DFT results

[HSE12] Zn2ScPd2 (C2/m): unit cell volume = 160.5 Å³, number of atoms in the cell = 10
[PBEsol] NiCu2AgAl (Pm): unit-cell volume (Z = 2) = 130.2 Å³
[PBE] B27 TiSi: unit cell volume = 119.4 Å³, number of formula units Z = 4
[r2SCAN+SOC] CsKRbIrH6 (F-43m): volume of the conventional unit cell = 668.8 Å³, number of atoms in the cell = 40